LuSe8V2Y (space group I-4) | BLYP | cell volume 640.9 Å³ | number of formula units Z 2 | volume per atom 26.70 Å³
C17H15PO4 (space group P1) | r2SCAN+D3(BJ) | cell volume 342.9 Å³ | number of atoms in the cell 37
Be3HgS4 (space group P-43m) | MS-PBEl | cell volume (Z = 1) 137.6 Å³ | volume per atom 17.20 Å³
Ir7Ni (space group I4/mmm) | DFT-PBEsol | cell volume 218.9 Å³ | number of atoms in the cell 16 | volume per atom 13.68 Å³
AlBaO6SrW (space group F-43m) | LAK | cell volume (Z = 4) 492.4 Å³
Li5Na (space group P-3m1) | DFT-PBEsol | cell volume (Z = 1) 136.6 Å³ | volume per atom 22.76 Å³
Pt2S6SeTeTi2 (space group Cm) | rVV10 | cell volume 504.0 Å³ | number of formula units Z 2
AuCuSi2Sr (space group I-4m2) | r2SCAN+SOC | cell volume (Z = 2) 184.9 Å³
B2CSe (space group I-42d) | MACE-MPA-0 (machine-learned potential) | cell volume (Z = 4) 163.8 Å³
F48Ga7OsTa8 (space group P1) | DFT-r2SCAN | cell volume (64 atoms) 1094 Å³ | volume per atom 17.10 Å³
PtTe4Ti (space group P-3m1) | vdW-DF2 | cell volume 186.7 Å³ | number of formula units Z 1 | volume per atom 31.12 Å³
LiNaNb2O6 (space group R3) | DFT-PBE | cell volume (hexagonal axes, 30 atoms) 371.6 Å³ | volume per atom 12.39 Å³
InSc2Ni (space group P4/mmm) | BEEF-vdW | cell volume (4 atoms) 77.83 Å³
GeO5Y2 (space group C2/c) | DFT-r2SCAN | cell volume (64 atoms) 903.7 Å³ | volume per atom 14.12 Å³
AsNaSe2 (space group R-3m) | DFT-HSE06 | cell volume (hexagonal axes, Z = 3) 274.3 Å³
NbCo6Ag5 (space group Cmmm) | HISS (remark: doubtful) | cell volume (24 atoms) 372.3 Å³